With DFT (r2SCAN), we obtain for the Ca3 S4 Sn1 (001) surface (P4/mmm) (top layer CaS, then CaS and CaS and, on the other side, top layer SnS, then CaS) an average surface energy of 0.32 J/m² and an average of the principal surface stresses (mean of both faces, tension positive) of 0.9 N/m.
Calculations on C8H2O4Cl4 (P21/c) with r²SCAN+rVV10 yield a dNN(H–O) of 1.01 Å, a dNN(C–O) of 1.22 Å, a C–C nearest-neighbor distance of 1.39 Å and a dNN(C–Cl) of 1.71 Å.
With r²SCAN with HSE06 band edges, we obtain for O-site F in β-Y2Si2O7 (lattice site 4i, frac. coords [0.38, 0, 0.71]) a 0–0 transition energy for hole capture starting from charge state -1 of 4.94 eV, a reorganization energy for hole capture by the q = -1 defect of 1.30 eV, an average vibrational quantum for hole capture by a center of charge -1 of 73 meV, a Huang–Rhys factor (lower bound) for hole capture in the -1 charge state of 17.8, a classical activation barrier to radiationless hole capture at a centre of charge -1 of 2.55 eV and a luminescence peak if a centre of charge -1 captures a hole radiatively of 3.64 eV.
With hybrid DFT (HSE06), we obtain for the O8 Sn1 Ti3 (100) surface (P2) (top layer 2 O, then 2 Ti, from the bulk band edges) a conduction band minimum below the vacuum level of 5.0 eV.